| Formula | Symmetry | Theory | Remark | Lattice thermal conductivity κL along c at room temperature [W m-1 K-1] |
|---|---|---|---|---|
| Ag2ZnGeTe4 | I-4 | PBEsol | doubtful | 2.007 |